Simulation summary

Ba<sub>3</sub>MnNb<sub>2</sub>O<sub>9</sub> (barium manganese niobate) (#164) by r2SCAN+U => average second-order on-site IFC of Ba atoms 100 N/m, average second-order on-site IFC of Mn atoms 132 N/m, average second-order on-site IFC of Nb atoms 458 N/m, average second-order on-site IFC of O atoms 166 N/m
SrSn<sub>4</sub>(PO<sub>4</sub>)<sub>6</sub> (#148) by DFT (r2SCAN) => average second-order on-site IFC of Sr atoms 92 N/m, average second-order on-site IFC of Sn atoms 461 N/m, average second-order on-site IFC of P atoms 1029 N/m, average second-order on-site IFC of O atoms 365 N/m
Mg<sub>2</sub>Al<sub>2</sub>Te<sub>2</sub>S<sub>3</sub> (#164) by r2SCAN+rVV10 => average second-order on-site IFC of Mg atoms 63 N/m, average second-order on-site IFC of Al atoms 179 N/m, average second-order on-site IFC of Te atoms 133 N/m, average second-order on-site IFC of S atoms 115 N/m
SrZn2 (Imma) by DFT (r2SCAN) => average second-order on-site IFC of Sr atoms 60 N/m, average second-order on-site IFC of Zn atoms 46 N/m
BeCdSn<sub>2</sub>As<sub>4</sub> (#121) by r2SCAN+rVV10 => average second-order on-site IFC of Be atoms 118 N/m, average second-order on-site IFC of Cd atoms 102 N/m, average second-order on-site IFC of Sn atoms 164 N/m, average second-order on-site IFC of As atoms 155 N/m
AgHg<sub>2</sub>InTe<sub>4</sub> (#121) by r2SCAN+rVV10 => average second-order on-site IFC of Ag atoms 52 N/m, average second-order on-site IFC of Hg atoms 61 N/m, average second-order on-site IFC of In atoms 111 N/m, average second-order on-site IFC of Te atoms 105 N/m
Sb<sub>2</sub>O<sub>3</sub> (antimony trioxide) (#56) by DFT (r2SCAN) => average second-order on-site IFC of Sb atoms 292 N/m, average second-order on-site IFC of O atoms 195 N/m
Zn<sub>2</sub>GaTaN<sub>4</sub> (#31) by DFT (r2SCAN) => average second-order on-site IFC of Zn atoms 146 N/m, average second-order on-site IFC of Ga atoms 268 N/m, average second-order on-site IFC of Ta atoms 610 N/m, average second-order on-site IFC of N atoms 278 N/m
ErS<sub>2</sub> (#14) by DFT (r2SCAN) => average second-order on-site IFC of Er atoms 121 N/m, average second-order on-site IFC of S atoms 125 N/m
Sr2HfMoO6 (P21/c) by r2SCAN+U => average second-order on-site IFC of Sr atoms 101 N/m, average second-order on-site IFC of Hf atoms 386 N/m, average second-order on-site IFC of Mo atoms 449 N/m, average second-order on-site IFC of O atoms 184 N/m
Ba3Sc2O5Se (P4/mmm) by DFT (r2SCAN) => average second-order on-site IFC of Ba atoms 99 N/m, average second-order on-site IFC of Sc atoms 269 N/m, average second-order on-site IFC of O atoms 142 N/m, average second-order on-site IFC of Se atoms 56 N/m
ZnMnWO6 (P42nm) by r2SCAN+U => average second-order on-site IFC of Zn atoms 138 N/m, average second-order on-site IFC of Mn atoms 428 N/m, average second-order on-site IFC of W atoms 545 N/m, average second-order on-site IFC of O atoms 239 N/m